First-principles data

crystal; symmetry; theory; result
SrNiF5; P21/c; r2SCAN+U; "conventional cell volume 356.4 Å³; number of formula units Z 4; volume per atom 12.73 Å³"
In2 Mg1 O6 Ti1; R3; r2SCAN meta-GGA; "cell volume (hexagonal axes, 30 atoms) 341.7 Å³; volume per atom 11.39 Å³"
Ag6 Ba2 In1; P-3m1; PET-MAD-S 1.6 (machine-learned potential); cell volume V (9 atoms) 224.6 Å³
orthorhombic perovskite NaOsO3; -; HSE06 hybrid DFT; "volume of the conventional unit cell (Z = 4) 216.0 Å³; volume per atom 10.80 Å³"
MnCrP8; C2; AM05; "volume of the conventional unit cell 291.7 Å³; number of formula units Z 2"
Mo1 Nb2 V2 W1; C2/m; DFT (PBE); "cell volume 196.1 Å³; number of atoms in the cell 12; volume per atom 16.34 Å³"
Cd1 Cs3 Cu3 Mg2 Te6; F222; HSEsol; cell volume V (Z = 4) 1847 Å³
Al16 Ni7 Ti6; Fm-3m; r2SCAN meta-GGA; "volume of the conventional unit cell 1616 Å³; number of formula units Z 4"
B8 Fe1 V11; P2/m; DFT (PBE); "unit-cell volume 195.8 Å³; number of formula units Z 1"
Pt1 Ta1; Pmma; PET-OMat-S (machine-learned potential); conventional cell volume (4 atoms) 66.02 Å³
HfFeIrAl; F-43m; r2SCAN meta-GGA; "unit cell volume 232.2 Å³; number of atoms in the cell 16"
Co7Pd2; P-62m; r2SCAN meta-GGA; "cell volume V 107.5 Å³; number of formula units Z 1"
F10 H5 Li4 Mg4 Rb3; Amm2; r2SCAN+rVV10; "unit cell volume 594.4 Å³; number of formula units Z 2"
Ca3 Ga4 Ni4; I-43m; r2SCAN meta-GGA; "cell volume V 393.4 Å³; number of atoms in the cell 22"
beta-GeS2; P21/c; r2SCAN+D3; "conventional cell volume 1242 Å³; number of formula units Z 16"
Fe3Co3Ni; I4mm; EAM (force field); cell volume (Z = 2) 158.8 Å³
S1 Se1 Te1 Zn3; P3m1; PET-OMat-S (machine-learned potential); "volume of the unit cell (6 atoms) 146.3 Å³; volume per atom 24.38 Å³"
TaTiS2Te2; P-6m2; r2SCAN+D3(BJ); "unit-cell volume (Z = 1) 136.6 Å³; volume per atom 22.77 Å³"
rhombohedral PrAlO3; -; r2SCAN meta-GGA; volume of the unit cell (hexagonal axes, 30 atoms) 318.1 Å³
Al1 Ga3 N1 P3; Pm; r2SCAN meta-GGA; unit cell volume (8 atoms) 140.4 Å³
VOBr2; Imm2; r2SCAN+U+rVV10; "volume of the conventional unit cell 170.0 Å³; number of atoms in the cell 8; volume per atom 21.25 Å³"
Co4 Cu4 Ru1; I4/mmm; DFT (PBEsol); "unit cell volume (Z = 2) 202.2 Å³; volume per atom 11.23 Å³"
Ba1 Pd1 Se1; Cmcm; r2SCAN meta-GGA; "volume of the unit cell 334.4 Å³; number of atoms in the cell 12"
Bi1 K1 Mg2 Rb1 Sb1; Aem2; HSE06 hybrid DFT; "cell volume (48 atoms) 1636 Å³; volume per atom 34.09 Å³"